Calculated properties

In$_2$Sr$_3$O$_5$Te [P4/mmm, tetragonal] was studied in r2SCAN, where its calculated E$_g$^dir equals 0.709 eV.

Within HSE06, Ag$_2$SiSe$_3$ [Cmc2$_1$, orthorhombic] is found to have a calculated E$_g$^dir of 1.821 eV.

Within r2SCAN, B$_4$P$_2$AsSb [P3m1, trigonal] is found to have a calculated E$_g$^dir of 1.210 eV.

Al2NP [Pmn21] (+3% biaxial strain in the (001) plane, other dimensions held) was studied in GW (G0W0@r2SCAN), where its calculated E$_g$^dir equals 1.369 eV.

HfSi2C3 [Pmm2] was studied in HLE17, where its calculated E$_g$^dir equals 1.398 eV.

Within LDA, BeIn2SiN4 [I-42m] is found to have a calculated E$_g$^dir of 1.344 eV.

VCsCl$_6$ [R$\bar{3}$, rhombohedral] was studied in HSE06, where its calculated E$_g$^dir equals 2.086 eV.

Cu$_3$YLa$_2$O$_6$ [C2/m, monoclinic] was studied in r2SCAN, where its calculated E$_g$^dir equals 2.882 eV.